Task: estimate the r²SCAN shifted to the HSE06 gap with spin–orbit coupling result for NaYTe2 in R-3m.
Answer: static refractive index n(0) 2.57, high-frequency dielectric constant 6.59, index of refraction at 589 nm 2.87, birefringence Δn at long wavelengths 0.158, 589 nm birefringence 0.281 and E_onset (direct absorption, α = 1/μm) 2.68 eV

Task: estimate the r²SCAN shifted to the HSE06 gap result for trigonal CoH₈Mg₂Na in P3̄m1.
Answer: static refractive index n(0) 1.85, high-frequency dielectric constant 3.41, index of refraction at 589 nm 1.90, birefringence Δn at long wavelengths 0.075, 589 nm birefringence 0.080 and V_d 23

Task: estimate the r²SCAN+rVV10 shifted to the HSE06 gap result for C7H6O4N3S2Cl in P1.
Answer: static refractive index n(0) 1.81, high-frequency dielectric constant 3.28, index of refraction at 589 nm 1.86, birefringence Δn at long wavelengths 0.407, 589 nm birefringence 0.472 and V_d 21

Q: What does r²SCAN+rVV10 shifted to the HSE06 gap give for monoclinic Ba₂NpS₆Tl₃ in C2/m?
A: The static refractive index n(0) is 2.59, the high-frequency dielectric constant is 6.71, the index of refraction at 589 nm is 2.96, the birefringence Δn at long wavelengths is 0.171, the 589 nm birefringence is 0.395 and the E_onset (direct absorption, α = 1/μm) is 1.55 eV.

Q: What does r²SCAN shifted to the HSE06 gap give for cubic Ba₂HfS₆Ti in Fm3̄m?
A: The static refractive index n(0) is 3.18, the high-frequency dielectric constant is 10.1, the index of refraction at 589 nm is 3.36, the E_onset (direct absorption, α = 1/μm) is 1.21 eV, the calculated absorption onset relative to the band gap is 0.41 eV and the E_onset (direct absorption, α = 10/μm) is 1.59 eV.

Q: What does r²SCAN shifted to the HSE06 gap give for CaRhIrP2 in P3221?
A: The static refractive index n(0) is 5.36, the high-frequency dielectric constant is 28.8, the index of refraction at 589 nm is 3.92, the birefringence Δn at long wavelengths is 0.530, the 589 nm birefringence is 1.186 and the E_onset (direct absorption, α = 1/μm) is 0.70 eV.

Q: What does r²SCAN+rVV10 shifted to the HSE06 gap give for trigonal Cs₂HoLuS₄ in P3̄m1?
A: The static refractive index n(0) is 2.19, the high-frequency dielectric constant is 4.80, the index of refraction at 589 nm is 2.28, the birefringence Δn at long wavelengths is 0.045, the 589 nm birefringence is 0.056 and the V_d is 17.

Q: What does r²SCAN shifted to the HSE06 gap give for rhombohedral Ac₂H₄Te in R3̄m?
A: The static refractive index n(0) is 2.47, the high-frequency dielectric constant is 6.10, the index of refraction at 589 nm is 2.63, the birefringence Δn at long wavelengths is 0.040, the 589 nm birefringence is 0.050 and the V_d is 12.

Q: What does r²SCAN+rVV10 shifted to the HSE06 gap give for trigonal Cl₂FFr₃ in P3̄m1?
A: The static refractive index n(0) is 1.63, the high-frequency dielectric constant is 2.66, the index of refraction at 589 nm is 1.65, the birefringence Δn at long wavelengths is 0.013, the 589 nm birefringence is 0.014 and the V_d is 50.

Q: What does r²SCAN+U shifted to the HSE06 gap give for orthorhombic F₃Mn₂O in Imma?
A: The static refractive index n(0) is 2.15, the high-frequency dielectric constant is 4.63, the index of refraction at 589 nm is 3.31, the birefringence Δn at long wavelengths is 0.474, the 589 nm birefringence is 1.399 and the E_onset (direct absorption, α = 1/μm) is 1.46 eV.

Task: estimate the r²SCAN shifted to the HSE06 gap result for monoclinic N₂O₁₁Sr₂Ti₆ in Cm.
Answer: static refractive index n(0) 2.27, high-frequency dielectric constant 5.14, index of refraction at 589 nm 2.37, birefringence Δn at long wavelengths 0.173, 589 nm birefringence 0.217 and V_d 16

Q: What does r²SCAN shifted to the HSE06 gap give for NaFeTiTe3 in P-1?
A: The static refractive index n(0) is 3.83, the high-frequency dielectric constant is 14.7, the index of refraction at 589 nm is 3.54, the birefringence Δn at long wavelengths is 1.359, the 589 nm birefringence is 0.775 and the E_onset (direct absorption, α = 1/μm) is 0.74 eV.

Task: estimate the r²SCAN+rVV10 shifted to the HSE06 gap result for hexagonal Bi₂KNaRb₄ in P6̄m2.
Answer: static refractive index n(0) 2.82, high-frequency dielectric constant 7.97, index of refraction at 589 nm 3.23, birefringence Δn at long wavelengths 0.016, 589 nm birefringence 0.306 and E_onset (direct absorption, α = 1/μm) 0.61 eV

Q: What does r²SCAN+rVV10 shifted to the HSE06 gap give for Y2H2BrCl3 in P3m1?
A: The static refractive index n(0) is 1.98, the high-frequency dielectric constant is 3.93, the index of refraction at 589 nm is 2.03, the birefringence Δn at long wavelengths is 0.102, the 589 nm birefringence is 0.116 and the V_d is 29.

Task: estimate the r²SCAN shifted to the HSE06 gap result for zavaritskite (bismuth oxyfluoride).
Answer: static refractive index n(0) 2.13, high-frequency dielectric constant 4.52, index of refraction at 589 nm 2.18, birefringence Δn at long wavelengths 0.091, 589 nm birefringence 0.101 and V_d 29
Experiment gives it a refractive index of 2.213 (zavaritskite, at 589 nm).

Q: What does r²SCAN shifted to the HSE06 gap give for YGaF6 in Fm-3m?
A: The static refractive index n(0) is 1.38, the high-frequency dielectric constant is 1.91, the index of refraction at 589 nm is 1.39, the V_d is 97, the E_onset (direct absorption, α = 1/μm) is 9.66 eV and the calculated absorption onset relative to the band gap is 0.63 eV.

Q: What does r²SCAN shifted to the HSE06 gap give for monoclinic Li₃Se₆V₂Zr in C2/m?
A: The static refractive index n(0) is 2.96, the high-frequency dielectric constant is 8.79, the index of refraction at 589 nm is 3.01, the birefringence Δn at long wavelengths is 0.731, the 589 nm birefringence is 0.547 and the E_onset (direct absorption, α = 1/μm) is 1.26 eV.

Task: estimate the r²SCAN shifted to the HSE06 gap result for Li2CuW2O8 in P-1.
Answer: static refractive index n(0) 2.07, high-frequency dielectric constant 4.27, index of refraction at 589 nm 2.11, birefringence Δn at long wavelengths 0.094, 589 nm birefringence 0.107 and V_d 32

Task: estimate the r²SCAN shifted to the HSE06 gap result for AgGeF6 in P-1.
Answer: static refractive index n(0) 1.59, high-frequency dielectric constant 2.51, index of refraction at 589 nm 1.62, birefringence Δn at long wavelengths 0.166, 589 nm birefringence 0.199 and V_d 18

Q: What does r²SCAN shifted to the HSE06 gap give for monoclinic O₁₁PbTe₅ in C2/c?
A: The static refractive index n(0) is 2.13, the high-frequency dielectric constant is 4.54, the index of refraction at 589 nm is 2.20, the birefringence Δn at long wavelengths is 0.101, the 589 nm birefringence is 0.116 and the V_d is 23.

Q: What does r²SCAN shifted to the HSE06 gap give for rhombohedral BiNa₄S₈Tb₃ in R3̄m?
A: The static refractive index n(0) is 2.36, the high-frequency dielectric constant is 5.57, the index of refraction at 589 nm is 2.50, the birefringence Δn at long wavelengths is 0.150, the 589 nm birefringence is 0.191 and the V_d is 13.

Task: estimate the r²SCAN+rVV10 shifted to the HSE06 gap result for rhombohedral Br₂CeH in R3m.
Answer: static refractive index n(0) 1.87, high-frequency dielectric constant 3.51, index of refraction at 589 nm 1.90, birefringence Δn at long wavelengths 0.062, 589 nm birefringence 0.067 and V_d 46

Q: What does r²SCAN+rVV10 shifted to the HSE06 gap give for triclinic Cl₂F₅Tc in P1̄?
A: The static refractive index n(0) is 2.18, the high-frequency dielectric constant is 4.73, the index of refraction at 589 nm is 1.98, the birefringence Δn at long wavelengths is 0.841, the 589 nm birefringence is 0.509 and the E_onset (direct absorption, α = 1/μm) is 1.01 eV.

Task: estimate the r²SCAN shifted to the HSE06 gap result for SiS2 in Pna21.
Answer: static refractive index n(0) 2.26, high-frequency dielectric constant 5.13, index of refraction at 589 nm 2.35, birefringence Δn at long wavelengths 0.026, 589 nm birefringence 0.021 and V_d 21

Q: What does r²SCAN+rVV10 shifted to the HSE06 gap give for Sr3As2 in P-3m1?
A: The static refractive index n(0) is 2.76, the high-frequency dielectric constant is 7.60, the index of refraction at 589 nm is 3.69, the birefringence Δn at long wavelengths is 0.031, the 589 nm birefringence is 0.618 and the E_onset (direct absorption, α = 1/μm) is 1.78 eV.

Task: estimate the r²SCAN+U shifted to the HSE06 gap result for monoclinic Fe₅Li₆O₁₂ in C2.
Answer: static refractive index n(0) 2.71, high-frequency dielectric constant 7.34, index of refraction at 589 nm 3.16, birefringence Δn at long wavelengths 0.489, 589 nm birefringence 1.375 and E_onset (direct absorption, α = 1/μm) 1.57 eV

Task: estimate the r²SCAN+rVV10 shifted to the HSE06 gap result for UHSeS in R3m.
Answer: static refractive index n(0) 3.12, high-frequency dielectric constant 9.72, index of refraction at 589 nm 3.13, birefringence Δn at long wavelengths 0.591, 589 nm birefringence 0.192 and E_onset (direct absorption, α = 1/μm) 1.90 eV

Task: estimate the r²SCAN+rVV10 shifted to the HSE06 gap result for trigonal Cl₆CsInSn in P312.
Answer: static refractive index n(0) 1.76, high-frequency dielectric constant 3.09, index of refraction at 589 nm 1.80, birefringence Δn at long wavelengths 0.034, 589 nm birefringence 0.037 and V_d 24

Q: What does r²SCAN shifted to the HSE06 gap give for monoclinic AgBe₂CsF₆ in C2/c?
A: The static refractive index n(0) is 1.47, the high-frequency dielectric constant is 2.17, the index of refraction at 589 nm is 1.48, the birefringence Δn at long wavelengths is 0.016, the 589 nm birefringence is 0.017 and the V_d is 88.

Task: estimate the r²SCAN shifted to the HSE06 gap result for rhombohedral MgSnO₃ (magnesium metastannate) in R3c.
Answer: static refractive index n(0) 1.87, high-frequency dielectric constant 3.50, index of refraction at 589 nm 1.90, birefringence Δn at long wavelengths 0.024, 589 nm birefringence 0.024 and V_d 36

Q: What does r²SCAN+rVV10 shifted to the HSE06 gap give for monoclinic CaS₆Sr₂U in P2₁/c?
A: The static refractive index n(0) is 2.39, the high-frequency dielectric constant is 5.70, the index of refraction at 589 nm is 2.62, the birefringence Δn at long wavelengths is 0.028, the 589 nm birefringence is 0.040 and the E_onset (direct absorption, α = 1/μm) is 2.68 eV.

Task: estimate the r²SCAN+rVV10 shifted to the HSE06 gap result for tetragonal Cl₈RaSr₃ in I4/mmm.
Answer: static refractive index n(0) 1.70, high-frequency dielectric constant 2.89, index of refraction at 589 nm 1.72, birefringence Δn at long wavelengths 0.000, 589 nm birefringence 0.000 and V_d 49